{"formula": "WPt5Al4", "sg": "P4/mmm", "xc": "LAK", "remark": "doubtful: it includes the strain energy of another functional's geometry", "formation energy [eV/atom]": -0.7}
{"formula": "SrPdFeAl5", "sg": "Imm2", "xc": "DFT (LDA)", "remark": "doubtful: it includes the strain energy of another functional's geometry", "formation energy [eV/atom]": -0.4}
{"formula": "CSi13", "sg": "R3m", "xc": "DFT-r2SCAN", "formation energy [eV/atom]": 0.1}
{"formula": "In2SnO5", "sg": "P1", "xc": "r2SCAN+rVV10", "formation energy [eV/atom]": -1.9}
{"formula": "NaZnF4", "sg": "P21/c", "xc": "DFT-r2SCAN", "formation energy [eV/atom]": -2.3}
{"formula": "Ca2In17", "sg": "R-3m", "xc": "DFT-r2SCAN", "formation energy [eV/atom]": -0.2}
{"formula": "GaSn2Sb", "sg": "I-42d", "xc": "r2SCAN+rVV10", "formation energy [eV/atom]": 0.0}
{"formula": "Zn2N", "sg": "P-3m1", "xc": "DFT-r2SCAN", "formation energy [eV/atom]": 0.0}
{"formula": "Au3AgIn3Bi2", "sg": "C2221", "xc": "DFT-r2SCAN", "formation energy [eV/atom]": -0.1}
{"formula": "Th2SbTe", "sg": "R-3m", "xc": "DFT-r2SCAN", "formation energy [eV/atom]": -1.1}
{"formula": "Sr3Sc2O6", "sg": "I4/mmm", "xc": "DFT-r2SCAN", "formation energy [eV/atom]": -3.4}
{"formula": "V5Ni4P4", "sg": "I4/m", "xc": "DFT-r2SCAN", "formation energy [eV/atom]": -0.8}